First-principles data

Within r2SCAN+rVV10, CsTe4Se2 in P1 is found to have a cell volume V (Z = 2) of 525.3 Å³ and a volume per atom of 37.52 Å³. Cu2 Ir1 Pt4 Rh2 in Immm was studied in r2SCAN+rVV10, where its unit cell volume (18 atoms) equals 250.7 Å³ and its volume per atom equals 13.93 Å³.